1. VCl3 in P-31m: HSE06+D3 (remark: another spin order may be lower) magnetic moment per formula unit 2.0 μB
2. Cu3Ni5 in I4/mmm: DFT (r2SCAN) (remark: another spin order may be lower) magnetic moment per formula unit 2.52 μB
3. HoClF2 in P4_2/mnm: DFT (r2SCAN) (remark: 4f moments left out) magnetic moment per formula unit 0.00 μB
4. Hg2Cd3Se5 in C2: r²SCAN+rVV10 magnetic moment per formula unit 0.00 μB
5. MnF3 in C2/c: r²SCAN+U magnetic moment per formula unit 4.0 μB
6. Cs2ZnMn2Se4 in P4_2/nnm: r²SCAN+rVV10 magnetic moment per formula unit 0.00 μB
7. MnAlSi2 in P2_1/m: DFT (r2SCAN) (remark: the magnetic order is undecided) magnetic moment per formula unit 2.2 μB
8. CuMnS2 in C2/m: DFT (r2SCAN) magnetic moment per formula unit 4.0 μB
9. CsPb2InSe4 in Cmcm: r²SCAN+rVV10 magnetic moment per formula unit 0.00 μB
10. Ru3Si in Fm-3m: revPBE magnetic moment per formula unit 1.66 μB
11. PtNi7 in Fm-3m: DFT (PBEsol) magnetic moment per formula unit 4.86 μB
12. Ti3N in P6_322: DFT (PBE) magnetic moment per formula unit 0.00 μB
13. Sc2CoAl4Ge2 in I4/mmm: DFT (r2SCAN) magnetic moment per formula unit 0.00 μB
14. Ba13Mg2 in P-1: DFT (r2SCAN) magnetic moment per formula unit 0.00 μB
15. L12 CoPt3: DFT (r2SCAN) (remark: doubtful: the run may have ended in a false, metastable or unconverged electronic or spin state) magnetic moment per formula unit 3.35 μB
16. W12Te2Se11S11 in P31m: r²SCAN+D4 magnetic moment per formula unit 0.00 μB
17. Y7ScNb8O32 in C2: r²SCANh magnetic moment per formula unit 0.00 μB
18. CdI2-type VCl2: DFT (r2SCAN) magnetic moment per formula unit 0.00 μB
19. Ni9CdIn2 in P-3m1: PBEsol+SOC (remark: another spin order may be lower) magnetic moment per formula unit 2.68 μB
20. Lu15In4ZrN20 in R3m: DFT (r2SCAN) magnetic moment per formula unit 0.00 μB
21. CrSeS in P-3m1: r²SCAN+rVV10 magnetic moment per formula unit 0.00 μB
22. Sm2O2S in P-3m1: rMS-RPBEl (remark: other calculations of this phase find no net moment) magnetic moment per formula unit 10.0 μB
23. RhVS4 in P-1: r²SCAN+rVV10 magnetic moment per formula unit 0.00 μB
24. V8WGe in R-3m: DFT (r2SCAN) magnetic moment per formula unit 0.00 μB